First-principles data

## Pb2Cd4Se3Te3 [Cm]
DFT (PBEsol) results
volume of the conventional unit cell: 767.5 Å³
number of formula units Z: 2
volume per atom: 31.98 Å³

## V2WCo9 [R3m]
r2SCAN meta-GGA results
volume of the unit cell (hexagonal axes, 36 atoms): 395.6 Å³

## WNbCSi [P3m1]
WC results
cell volume: 52.42 Å³
number of formula units Z: 1

## Cu5Al [P-62m]
DFT (PBEsol) results
volume of the conventional unit cell: 70.40 Å³
number of formula units Z: 1

## molybdic oxide [R3c]
r2SCAN+U results
volume of the conventional unit cell (hexagonal axes): 1273 Å³
number of formula units Z: 24

## La2YScO6 [Pm]
SevenNet-l3i5 (machine-learned potential) results
conventional cell volume (10 atoms): 170.2 Å³

## Hf3Se [Cmcm]
r2SCAN meta-GGA results
unit cell volume: 319.8 Å³
number of formula units Z: 4

## K2NaBr3 [Immm]
vdW-DF results
unit cell volume: 416.3 Å³
number of formula units Z: 2

## Li2ZnSi [P63/mmc]
r2SCAN meta-GGA results
unit cell volume: 124.9 Å³
number of atoms in the cell: 8

## WB6 [P63/mmc]
DFT (PBE) results
unit cell volume: 108.8 Å³
number of atoms in the cell: 14

## Eu3O4Br [Cmcm]
r2SCAN meta-GGA results
volume of the conventional unit cell (Z = 4): 586.9 Å³
volume per atom: 18.34 Å³

## Co4MnSe8 [F-43m]
r2SCAN meta-GGA results
unit cell volume (52 atoms): 1009 Å³
volume per atom: 19.41 Å³

## RuPd2Al3 [P4/mmm]
r2SCAN+rVV10 results
volume of the conventional unit cell (Z = 1): 82.34 Å³

## NbNiSi [F-43m]
revPBE results
cell volume V: 184.2 Å³
number of formula units Z: 4
volume per atom: 15.35 Å³

## BeCu2TiTe4 [I-4]
PET-MAD-S 1.6 (machine-learned potential) results
volume of the conventional unit cell (16 atoms): 417.8 Å³

## Cs2RbAl2AsSe3 [P212121]
r2SCAN+rVV10 results
unit-cell volume (36 atoms): 1203 Å³

## Ti12CuAl3 [P4/mmm]
r2SCAN meta-GGA results
unit cell volume (Z = 1): 261.6 Å³

## YAgS2 [R-3m]
r2SCAN meta-GGA results
unit cell volume (hexagonal axes, Z = 3): 257.2 Å³

## Ta4RhCu [Cmmm]
HSE03+SOC results
cell volume (Z = 2): 198.5 Å³

## CoNi7Ge4Si4 [Pm]
SevenNet-0 (machine-learned potential) results
volume of the unit cell (Z = 1): 205.3 Å³
volume per atom: 12.83 Å³

## platinum [Fm-3m]
DFT-LDA results
unit cell volume: 58.87 Å³
number of atoms in the cell: 4

## Heusler Ni2TaGa
r2SCAN meta-GGA results
unit-cell volume (Z = 4): 207.7 Å³
volume per atom: 12.98 Å³

## Heusler Ni2MnSn
CHGNet 0.3.0 (machine-learned potential) results
unit cell volume (Z = 4): 219.9 Å³

## TbFeO3 [Pnma]
HSE06 hybrid DFT results
unit-cell volume: 225.6 Å³
number of formula units Z: 4

## SnGeS2 [Pmc21]
rev-vdW-DF2 results
volume of the unit cell (8 atoms): 181.2 Å³
volume per atom: 22.65 Å³

## NbGeSb [P4/nmm]
r2SCAN+rVV10 results
unit-cell volume: 113.7 Å³
number of formula units Z: 2
volume per atom: 18.95 Å³

## PdNiGeSi [Pmn21]
DFT (PBE) results
volume of the conventional unit cell: 115.7 Å³
number of atoms in the cell: 8

## PdZnF6 [R-3]
PET-OMat-S+D3(BJ) (machine-learned potential) results
unit-cell volume (hexagonal axes, Z = 3): 297.8 Å³

## PdNiCuGa [I-4m2]
TPSS results
unit cell volume (Z = 2): 101.0 Å³

## BaRhNiGa2 [I-4m2]
PET-OMat-S (machine-learned potential) results
unit cell volume (10 atoms): 210.3 Å³

## rubidium tribromide [P2/m]
r2SCAN+rVV10 results
unit cell volume: 161.0 Å³
number of atoms in the cell: 4

## rock-salt InSb [Fm-3m]
PET-MAD-S 1.6 (machine-learned potential) results
volume of the conventional unit cell: 224.4 Å³
number of formula units Z: 4